Simulation summary

Compound, Method, Minimum distance across the interface d_min [Å], Interface dipole potential [eV]
Fm-3m Cu(100) on Cmcm Gd3NbO7(010), r²SCAN+rVV10, 2.14, 0.694
"Fm-3m TiN(100) on F-43m TiPtSn(100), fit 2", r²SCAN+rVV10, 2.02, -1.44